Task: estimate the r2SCAN+rVV10 result for RuZrAs(11-21) in P-62m, hexagonal.
Answer: surface formation energy 1.8 J m-2

Q: What does r2SCAN+rVV10 give for GaLaTe2(001) in P21/m, monoclinic?
A: The surface formation energy is 0.6 J m-2.